DFT results

## tetragonal Ba2SnO4 (001) with a tetragonal MgSb2O6 (001) overlayer, fit 2
r2SCAN+rVV10 with HSE06 band edges results
valence offset (film less substrate): -0.0285 eV
conduction offset (film less substrate): -1.18 eV

## Fm-3m PbS(100) on P-4m2 AlGaAs2(100) [zincblende (110)]
r2SCAN+rVV10 with HSE06 band edges results
valence offset (film less substrate): -0.35 eV

## F-43m CdTe(110) on P-4m2 HgCdTe2(100) [zincblende (110)], fit 4
r2SCAN+rVV10 with dielectric-dependent hybrid r2SCAN band edges results
remark: this method missed its lab check
valence offset (film less substrate): -0.39 eV
conduction offset (film less substrate): 0.72 eV

## trigonal SrMg2As2 (0001) with a cubic BaO (100) overlayer
r2SCAN+rVV10 with HSE06 band edges results
valence offset (film less substrate): -2.07 eV
conduction offset (film less substrate): -0.70 eV

## rhombohedral CsICl2 (11-20) with a trigonal Ge2As2Te5 (0001) overlayer
r2SCAN+rVV10 with HSE06 band edges results
valence offset (film less substrate): 1.84 eV
conduction offset (film less substrate): -0.92 eV

## monoclinic Y2MoO6 (100) with a cubic ZnS (110) overlayer
r2SCAN+rVV10 with HSE06 band edges results
valence offset (film less substrate): 1.01 eV
conduction offset (film less substrate): 1.08 eV

## hexagonal K3P (10-11) with a monoclinic Al2O3 (100) overlayer
r2SCAN+rVV10 with HSE06 band edges results
valence offset (film less substrate): -3.64 eV
conduction offset (film less substrate): 2.13 eV

## tetragonal CaHBr (001) with an orthorhombic ZnCl2 (010) overlayer
r2SCAN+rVV10 with HSE06 band edges results
valence offset (film less substrate): -2.25 eV
conduction offset (film less substrate): -1.83 eV

## cubic GaN (110) with a cubic ZnTe (110) overlayer
r2SCAN+rVV10 with HSE06 band edges results
valence offset (film less substrate): 1.34 eV
conduction offset (film less substrate): 0.374 eV

## orthorhombic Ba2ZnBi2 (011) with a tetragonal MgF2 (110) overlayer, fit 2
r2SCAN+rVV10 with HSE06 band edges results
valence offset (film less substrate): -7.92 eV
conduction offset (film less substrate): 1.68 eV

## cubic BaSnO3 (100) with a cubic Ca3SnO (100) overlayer
r2SCAN+rVV10 with HSE06 band edges results
valence offset (film less substrate): 4.49 eV
conduction offset (film less substrate): 2.15 eV

## tetragonal Cu2CdGeSe4 (001) with a cubic InP (100) overlayer
r2SCAN+rVV10 with HSE06 band edges results
valence offset (film less substrate): 0.59 eV
conduction offset (film less substrate): 1.14 eV

## cubic LaAlO3 (100) with a cubic ZnS (100) overlayer, fit 3
r2SCAN+rVV10 with HSE06 band edges results
valence offset (film less substrate): 1.27 eV
conduction offset (film less substrate): -0.193 eV

## orthorhombic OsSb2 (110) with a cubic ZnS (110) overlayer
r2SCAN+rVV10 with HSE06 band edges results
valence offset (film less substrate): -1.17 eV
conduction offset (film less substrate): 1.35 eV

## tetragonal SrTiN2 (001) with a cubic CaF2 (110) overlayer, fit 2
r2SCAN+rVV10 with HSE06 band edges results
valence offset (film less substrate): -5.22 eV
conduction offset (film less substrate): 2.35 eV

## trigonal MgAl2C2 (0001) with a rhombohedral Ba2BiSbO6 (10-11) overlayer
r2SCAN+rVV10 with HSE06 band edges results
valence offset (film less substrate): -1.32 eV
conduction offset (film less substrate): -1.14 eV

## P-3m1 CaO2H2(0001) on Imma Zn2SnO4(101) [spinel (111)]
r2SCAN+rVV10 with HSE06 band edges results
valence offset (film less substrate): -1.54 eV
conduction offset (film less substrate): 1.79 eV

## P63/mmc MoS2(0001) on P63/mmc K3Bi(0001)
r2SCAN+rVV10 with HSE06 band edges results
valence offset (film less substrate): -0.98 eV

## orthorhombic Sr3Sn2O7 (100) with a tetragonal BaSrTi2O6 (110) [perovskite (100)] overlayer
r2SCAN+rVV10 with HSE06 band edges results
valence offset (film less substrate): 0.40 eV
conduction offset (film less substrate): -0.43 eV

## monoclinic XeF4 (10-2) with a cubic GaAs (110) overlayer
r2SCAN+rVV10 with HSE06 band edges results
valence offset (film less substrate): 1.41 eV
conduction offset (film less substrate): -1.93 eV

## P42/m La2Pd2O5(110) on F-43m AlP(110)
r2SCAN+rVV10 with HSE06 band edges results
valence offset (film less substrate): -0.24 eV
conduction offset (film less substrate): 0.35 eV

## cubic LiCl (100) with a tetragonal CsAuCl3 (001) overlayer, fit 2
r2SCAN+rVV10 with HSE06 band edges results
valence offset (film less substrate): 2.29 eV
conduction offset (film less substrate): -4.77 eV

## Fm-3m MgO(100) on Pnnm OsP2(101)
r2SCAN+rVV10 with HSE06 band edges results
valence offset (film less substrate): -2.21 eV
conduction offset (film less substrate): 3.10 eV

## orthorhombic Ca2Si (001) with an orthorhombic Cu2MgSiS4 (010) overlayer
r2SCAN+rVV10 with HSE06 band edges results
valence offset (film less substrate): -1.63 eV
conduction offset (film less substrate): 0.80 eV

## orthorhombic In4Se3 (010) with a cubic KCl (100) overlayer
r2SCAN+rVV10 with HSE06 band edges results
valence offset (film less substrate): -2.84 eV
conduction offset (film less substrate): 3.13 eV

## rhombohedral Ca2PI (10-11) with an orthorhombic Sr2Sn (001) overlayer
r2SCAN+rVV10 with HSE06 band edges results
valence offset (film less substrate): 1.95 eV
conduction offset (film less substrate): 0.15 eV

## tetragonal ScVO4 (101) with a hexagonal MoS2 (0001) overlayer
r2SCAN+rVV10 with HSE06 band edges results
valence offset (film less substrate): 1.56 eV
conduction offset (film less substrate): -1.13 eV

## orthorhombic Si2CN4 (100) with a tetragonal Ba4As2O (001) overlayer
r2SCAN+rVV10 with HSE06 band edges results
valence offset (film less substrate): 2.85 eV
conduction offset (film less substrate): -1.79 eV

## tetragonal SnO2 (100) with a cubic InSb (110) overlayer
r2SCAN+rVV10 with HSE06 band edges results
valence offset (film less substrate): 3.22 eV
conduction offset (film less substrate): 0.454 eV

## trigonal Sm2O2S (0001) with an orthorhombic BaB2Se6 (001) overlayer
r2SCAN+rVV10 with HSE06 band edges results
remark: 4f levels left out
valence offset (film less substrate): 0.60 eV
conduction offset (film less substrate): -0.74 eV

## cubic BN (110) with a trigonal CaMg2N2 (0001) overlayer
r2SCAN+rVV10 with HSE06 band edges results
valence offset (film less substrate): 2.58 eV
conduction offset (film less substrate): 0.0915 eV

## hexagonal Al5C3N (0001) with a cubic RbF (100) overlayer
r2SCAN+rVV10 with HSE06 band edges results
valence offset (film less substrate): -5.81 eV
conduction offset (film less substrate): -0.37 eV